Compound & Symmetry & Functional & Remark & Result \\
\hline
Mg$_{2}$AlGaAs$_{2}$O$_{2}$ & Pc & DFT (LDA) & - & cell volume (16 atoms) 259.3 Å³; volume per atom 16.20 Å³ \\
PtSe$_{2}$ & Fd$\bar{3}$m & PET-OMAD-S (machine-learned potential) & - & unit cell volume 1112 Å³; number of atoms in the cell 48 \\
HfS$_{2}$ & Pa$\bar{3}$ & PET-MAD-S 1.6 (machine-learned potential) & - & cell volume V (12 atoms) 246.8 Å³ \\
La2Ru2Al & Immm & DFT (r2SCAN) & - & cell volume (Z = 2) 219.4 Å³; volume per atom 21.94 Å³ \\
Cd$_{4}$ZnTe$_{5}$ & Imm2 & MACE-MPA-0 (machine-learned potential) & - & volume of the conventional unit cell 705.3 Å³; number of formula units Z 2 \\
D022 VPd3 & I4/mmm & DFT (r2SCAN) & - & unit cell volume (8 atoms) 117.0 Å³; volume per atom 14.62 Å³ \\
In2Al3GaSe6 & Cm & r2SCAN+D3(BJ) & - & unit cell volume (24 atoms) 637.0 Å³; volume per atom 26.54 Å³ \\
Cs$_{3}$Mo$_{3}$Se$_{4}$ & P6$_{3}$/m & DFT (r2SCAN) & - & conventional cell volume (20 atoms) 762.2 Å³ \\
TaCrC$_{2}$ & P$\bar{6}$m2 & DFT (PBE) & - & volume of the conventional unit cell (4 atoms) 46.84 Å³; volume per atom 11.71 Å³ \\
Cs$_{6}$OBr$_{4}$ & R$\bar{3}$c & SevenNet-0 (machine-learned potential) & - & volume of the unit cell (hexagonal axes) 3011 Å³; number of atoms in the cell 66 \\
Ga4SnSb2Te & I-42m & DFT (PBEsol) & - & volume of the unit cell (16 atoms) 465.0 Å³ \\
TlHg$_{4}$Se$_{5}$ & R3m & DFT (r2SCAN) & - & unit-cell volume (hexagonal axes, 30 atoms) 924.3 Å³ \\
Sc5InN6 & P2/m & DFT (PBE) & - & volume of the conventional unit cell 141.5 Å³; number of atoms in the cell 12 \\
LiCo$_{2}$IO$_{6}$ & R3 & hybrid DFT (HSE06) & - & volume of the conventional unit cell (hexagonal axes) 292.5 Å³; number of formula units Z 3 \\
Na$_{2}$Pb$_{6}$BiSbO$_{12}$ & R$\bar{3}$ & SevenNet-l3i5 (machine-learned potential) & - & cell volume (hexagonal axes, Z = 3) 1071 Å³ \\
Pb$_{2}$NH & R$\bar{3}$m & DFT (PBEsol) & - & volume of the conventional unit cell (hexagonal axes, Z = 3) 201.6 Å³; volume per atom 16.80 Å³ \\
L12 LuPd$_{3}$ & - & OFR2 & - & unit cell volume 65.28 Å³; number of atoms in the cell 4 \\
Sr5Au3 & I4/mcm & DFT (r2SCAN) & - & unit cell volume (32 atoms) 1067 Å³ \\
HfNbO4 & Pc & DFT (PBEsol) & - & unit cell volume 127.4 Å³; number of formula units Z 2 \\
NaNbO$_{3}$ & R3c & DFT (PBE) & - & unit-cell volume (hexagonal axes) 370.0 Å³; number of atoms in the cell 30 \\
WNb$_{2}$S$_{6}$ & P$\bar{6}$m2 & GFN1-xTB (tight binding) & doubtful: it relaxed to a cell whose proportions differ from the given one's by over 8% & volume of the unit cell 150.3 Å³; number of formula units Z 1 \\
Sr$_{2}$BiPtO$_{6}$ & C2/m & DFT (r2SCAN) & - & cell volume (Z = 2) 298.8 Å³ \\
La2ScInN & P4/mmm & r2SCAN+SOC & - & unit cell volume (5 atoms) 121.2 Å³; volume per atom 24.24 Å³ \\
YNiSb & F-43m & DFT (LDA) & - & cell volume V 239.7 Å³; number of formula units Z 4 \\
LaSBr & P4/nmm & rVV10 & - & unit cell volume (6 atoms) 178.7 Å³ \\
CaRuCuSi$_{2}$ & I$\bar{4}$m2 & PET-OMat-S (machine-learned potential) & - & cell volume V 165.4 Å³; number of atoms in the cell 10; volume per atom 16.54 Å³ \\
Zn$_{3}$SiO$_{5}$ & R3m & hybrid DFT (HSE06) & - & unit cell volume (hexagonal axes) 394.2 Å³; number of atoms in the cell 27 \\
Sn$_{5}$Cd$_{3}$O$_{8}$ & Cm & rVV10 & - & unit cell volume 588.6 Å³; number of atoms in the cell 32; volume per atom 18.39 Å³ \\
BAl3N2As2 & P3m1 & DFT (LDA) & - & cell volume V 111.9 Å³; number of atoms in the cell 8 \\
ordered In$_{2}$Se$_{0.5}$S$_{0.5}$ & P$\bar{3}$m1 & r2SCAN+rVV10 & - & unit cell volume (12 atoms) 306.7 Å³ \\
Mo$_{3}$Ge$_{2}$Si$_{4}$ & C222 & SevenNet-l3i5 (machine-learned potential) & - & unit cell volume 256.8 Å³; number of atoms in the cell 18 \\
TiGeO$_{4}$ & F$\bar{4}$3m & rigid-ion Morse (force field) & - & volume of the conventional unit cell (24 atoms) 528.4 Å³; volume per atom 22.02 Å³ \\